{"formula": "La3Sc7Pt4", "sg": "C2/m", "xc": "r2SCAN", "dNN(Sc–Pt) [angstrom]": 2.70, "dNN(La–Pt) [angstrom]": 3.08}